Calculated properties

Within r²SCAN+U, SrNiHf2O6 [P2_1/m, monoclinic] is found to have a magnetic moment of 0.00 μB/formula unit.
Within r²SCANh, CsAgTeO3 [P1, triclinic] is found to have a magnetic moment of 0.00 μB/formula unit.
Within r²SCAN+rVV10, Tl2MnTcCl6 [C2/m, monoclinic] is found to have a magnetic moment of 0.00 μB/formula unit.
Within DFT (r2SCAN), LiLuZnF6 [P312, trigonal] is found to have a magnetic moment of 0.00 μB/formula unit.
Within r²SCAN+rVV10, La3IrO7 [Cmcm] (remark: other calculations of this phase find no net moment) is found to have a magnetic moment of 2.00 μB/formula unit.
Within r²SCAN+U, LiMnScCl6 [P-31c, trigonal] is found to have a magnetic moment of 0.00 μB/formula unit.
Within DFT (r2SCAN), KPbF5 [C2/c, monoclinic] is found to have a magnetic moment of 0.00 μB/formula unit.
Within r²SCAN+U+rVV10, K3Ag2MnCl9 [P-3m1, trigonal] is found to have a magnetic moment of 0.00 μB/formula unit.
Within DFT (PBE), GdO [F-43m] (remark: not the ground state) is found to have a magnetic moment of 7.57 μB/formula unit.
CuVF5 [C2/c, monoclinic] was studied in DFT (r2SCAN), where its magnetic moment equals 0.00 μB/formula unit.
LaIrSn [P-62m, hexagonal] was studied in DFT (r2SCAN), where its magnetic moment equals 0.00 μB/formula unit.
Within DFT (r2SCAN), MnAlB4 [P6/mmm] is found to have a magnetic moment of 0.00 μB/formula unit.
GeO2 (germanium dioxide) [P2/m, monoclinic] was studied in hybrid DFT (HSE06), where its magnetic moment equals 0.00 μB/formula unit.
Within PBE0, CsRbF4 [I41/amd] is found to have a magnetic moment of 0.00 μB/formula unit.
Within HSE06+D3, SnGe4Te4Se [R3m, rhombohedral] is found to have a magnetic moment of 0.00 μB/formula unit.
CsKAl6O4N4 [C222, orthorhombic] was studied in r²SCAN+rVV10, where its magnetic moment equals 0.00 μB/formula unit.
Within DFT (r2SCAN), Ca3Cu4Sn4 [Immm, orthorhombic] is found to have a magnetic moment of 0.00 μB/formula unit.
Within PBE0, ErReO5 [C2221] (remark: 4f moments left out) is found to have a magnetic moment of 0.00 μB/formula unit.
CaBi2Br2 [R-3m] was studied in r²SCAN+rVV10, where its magnetic moment equals 0.00 μB/formula unit.
SmPtGeBr7 [P-1] was studied in r²SCAN+rVV10 (remark: 4f moments left out), where its magnetic moment equals 0.00 μB/formula unit.
Within DFT (PBEsol), Mn2PI [P3m1] (remark: not the ground state) is found to have a magnetic moment of 7.65 μB/formula unit.
Within DFT (r2SCAN), HfMo3O6 [C2, monoclinic] is found to have a magnetic moment of 0.00 μB/formula unit.
Na2GeS3 [P2_1/c, monoclinic] was studied in r²SCAN+rVV10, where its magnetic moment equals 0.00 μB/formula unit.
Within DFT (r2SCAN), Mg2MnSe3 [C2/m, monoclinic] is found to have a magnetic moment of 0.00 μB/formula unit.